AlYPd2 (P4/mmm) by PET-OMat-S (machine-learned potential) → lowest zone-center optical phonon frequency (negative if imaginary) 90.21 1/cm
MgZnAl (F-43m) by r²SCAN → lowest zone-center optical phonon frequency (negative if imaginary) 222.6 1/cm, electron-phonon coupling strength λ 0.313, electron mean free path λ (300 K) 18.48 nm
Ag2CdVTe4 (I-42m) by PET-OMat-S (machine-learned potential) → lowest zone-center optical phonon frequency (negative if imaginary) 33.14 1/cm
Ni3ZnSi2 (P6/mmm) by MACE-MPA-0 (machine-learned potential) → lowest zone-center optical phonon frequency (negative if imaginary) 85.14 1/cm
ordered CdS0.5Te0.5 (I-42d) by Stillinger-Weber (force field) → lowest zone-center optical phonon frequency (negative if imaginary) 82.40 1/cm
MgCdHg2Se4 (I-42m) by HSE → lowest zone-center optical phonon frequency (negative if imaginary) 26.38 1/cm
Rh3P3I5Br (P31m) by DFT-LDA → lowest zone-center optical phonon frequency (negative if imaginary) 41.38 1/cm
ordered Sc0.625In0.375N (Pmmm) by PET-OMAD-S (machine-learned potential) → lowest zone-center optical phonon frequency (negative if imaginary) 105.4 1/cm
In2AlGaSe4 (P1), +0.8% biaxial strain in the (001) plane by r²SCAN (remark: doubtful: this method may have relaxed the cell to another structure than the given one) → lowest zone-center optical phonon frequency (negative if imaginary) 22.84 1/cm
Y3Ga5O12 (Ia-3d) by GGA-PBEsol → lowest zone-center optical phonon frequency (negative if imaginary) 101.9 1/cm
PdCuGa2 (Fm-3m) by GGA-PBEsol → lowest zone-center optical phonon frequency (negative if imaginary) 106.1 1/cm
Sr2Sc2O2S3 (C2/m) by MACE-MPA-0+D3(BJ) (machine-learned potential) → lowest zone-center optical phonon frequency (negative if imaginary) 88.11 1/cm
LaCu2BiO2Se2 (P4mm), +0.5% biaxial strain in the (100) plane by MACE-MPA-0 (machine-learned potential) → lowest zone-center optical phonon frequency (negative if imaginary) 21.67 1/cm
CaY2O4 (Fd-3m) by r2SCAN+D3(BJ) → lowest zone-center optical phonon frequency (negative if imaginary) 93.11 1/cm, relative permittivity εr (electronic contribution, averaged over directions) 3.479, mean long-wavelength refractive index 1.865, optical anisotropy Δn (ne − no) 0.000
Cs3KAg2P2 (Pm) by GGA-PBEsol → lowest zone-center optical phonon frequency (negative if imaginary) 43.81 1/cm
MgBe3SeTe3 (R3m) by PET-MAD-S 1.6+D3(BJ) (machine-learned potential) → lowest zone-center optical phonon frequency (negative if imaginary) 43.38 1/cm
Cu3Ir4Ge2 (P-3m1) by MACE-MPA-0 (machine-learned potential) → lowest zone-center optical phonon frequency (negative if imaginary) 68.75 1/cm
ordered HfSe1.5Te0.5 (P3m1) by r2SCAN+D3(BJ) → lowest zone-center optical phonon frequency (negative if imaginary) 19.99 1/cm
CdTl4Sb4S (R3m) by r²SCAN → lowest zone-center optical phonon frequency (negative if imaginary) 18.31 1/cm
LuScNb2O8 (Cm), on the lattice of LuAlNb2O8 by GGA-PBEsol → lowest zone-center optical phonon frequency (negative if imaginary) 67.44 1/cm
ThSe2Cl2 (C2/m), biaxial ε∥ = +1.5%, (001) plane by r2SCAN+D3(BJ) → lowest zone-center optical phonon frequency (negative if imaginary) 30.10 1/cm
Zn2CdHgSe4 (I-42m) by GGA-PBEsol → lowest zone-center optical phonon frequency (negative if imaginary) 40.16 1/cm
Heusler Co2MnGa (Fm-3m), +4.5% uniaxial strain along [111], other dimensions held by HSE (remark: doubtful) → lowest zone-center optical phonon frequency (negative if imaginary) 143.0 1/cm
Cs4TlI4Cl (I4), +0.8% uniaxial strain parallel to [100] by r²SCAN → lowest zone-center optical phonon frequency (negative if imaginary) 23.22 1/cm